Calculated properties

Ga3AlP2Sb2 (Cmm2), +1.5% uniaxial strain along [001] by DFT-PBEsol → volume 24.3 Å³ per atom
Sc6PtAu5 (Immm) by DFT-r2SCAN → mean net atomic charge of Sc from Bader analysis 1.66 e, mean net atomic charge of Pt from Bader analysis -1.98 e, mean net atomic charge of Au from Bader analysis -1.60 e
La₅Si₂Bi (I4/mcm) by DFT-r2SCAN → ΔEf -0.79 eV atom⁻¹
Si3Sn (Pm-3m) by LDA (VWN) → mean Fermi speed 10.33 10⁵ m/s